DFT results

formula	symmetry	theory	result
SnBeNa2Cl6	R3, rhombohedral	r2SCAN+rVV10	cell volume V (hexagonal axes, 30 atoms) 760.8 Å³
CoH	Fm-3m, cubic	r2SCAN meta-GGA	unit-cell volume (Z = 4) 53.60 Å³